| Compound | Symmetry | Theory | Vibrational entropy at 50 K [J/(mol K)] | Vibrational entropy at 100 K [J/(mol K)] | Vibrational entropy at 200 K [J/(mol K)] | Vibrational entropy at 298 K [J/(mol K)] | Vibrational entropy at 600 K [J/(mol K)] | Vibrational entropy at 1000 K [J/(mol K)] |
|---|---|---|---|---|---|---|---|---|
| CaRh2Ge2 | I4/mmm | DFT (r2SCAN) | 12.0 | 47.5 | 112.0 | 157.5 | 241.5 | 304.5 |